Calculated properties

## Mg3CuAg2In3 (space group No. 189)
r2SCAN results
number of 5p electrons per indium atom in filled states: 2.9
In 5p-band center vs. E_F (occupied states): -3.12 eV

## Sc5ZnGa4 (space group No. 123)
r2SCAN results
number of 4p electrons per gallium atom in filled states: 2.4
Ga 4p-band center vs. E_F (occupied states): -2.67 eV

## RbLiSi2O5 (space group No. 4)
r2SCAN results
number of 4p electrons per rubidium atom in filled states: 6.0
barycentre of the filled part of the Rb 4p band referenced to the valence band edge E_v: -8.48 eV
number of 3p electrons per silicon atom in filled states: 0.9
barycentre of the filled part of the Si 3p band referenced to the valence band edge E_v: -4.51 eV
number of 2p electrons per oxygen atom in filled states: 5.2
barycentre of the filled part of the O 2p band referenced to the valence band edge E_v: -2.52 eV

## CsRuV2O8 (space group No. 12)
r2SCAN results
number of 2p electrons per oxygen atom in filled states: 4.8
barycentre of the filled part of the O 2p band referenced to the valence band edge E_v: -2.62 eV

## Pd9AlSn2 (space group No. 123)
r2SCAN results
number of 4d electrons per palladium atom in filled states: 9.3
Pd 4d-band center vs. E_F (occupied states): -2.70 eV
number of 3p electrons per aluminum atom in filled states: 1.9
Al 3p-band center vs. E_F (occupied states): -3.84 eV
number of 5s electrons per tin atom in filled states: 1.4
Sn 5s-band center vs. E_F (occupied states): -7.48 eV

## K3As2Br6Cl3 (space group No. 164)
r2SCAN+rVV10 results
number of 3p electrons per potassium atom in filled states: 6.0
barycentre of the filled part of the K 3p band referenced to the valence band edge E_v: -12.99 eV
number of 4s electrons per arsenic atom in filled states: 1.9
barycentre of the filled part of the As 4s band referenced to the valence band edge E_v: -9.66 eV
number of 4p electrons per arsenic atom in filled states: 2.4
number of 4p electrons per bromine atom in filled states: 5.4

## K3PbIn3Br8 (space group R-3m)
r2SCAN+rVV10 results
number of 3p electrons per potassium atom in filled states: 6.0
barycentre of the filled part of the K 3p band referenced to the valence band edge E_v: -12.79 eV
number of 6s electrons per lead atom in filled states: 2.0
barycentre of the filled part of the Pb 6s band referenced to the valence band edge E_v: -6.85 eV
number of 6p electrons per lead atom in filled states: 1.4
number of 5s electrons per indium atom in filled states: 1.9

## nickelphosphide (trinickel phosphide)
r2SCAN results
number of 3d electrons per nickel atom in filled states: 8.9
Ni 3d-band center vs. E_F (occupied states): -2.20 eV
number of 3p electrons per phosphorus atom in filled states: 3.8
P 3p-band center vs. E_F (occupied states): -6.14 eV